{"formula": "SnTlBrF2", "sg": "Ima2", "xc": "r2SCAN+rVV10", "formation enthalpy [eV/atom]": -1.74}
{"formula": "Sn2P2S6", "sg": "Cm", "xc": "r2SCAN+rVV10", "formation enthalpy [eV/atom]": -0.39}
{"formula": "InGeTe3", "sg": "R-3", "xc": "HSE06", "formation enthalpy [eV/atom]": -0.27}
{"formula": "MgAl2As2", "sg": "R-3m", "xc": "HSE06", "formation enthalpy [eV/atom]": -0.46}